- hexagonal IrCu (space group P6̄m2): BLYP cell volume V 28.43 Å³, number of atoms in the cell 2
- tetragonal Hf₄MoC₂N₃ (space group I4mm): OFR2 cell volume V 228.0 Å³, number of formula units Z 2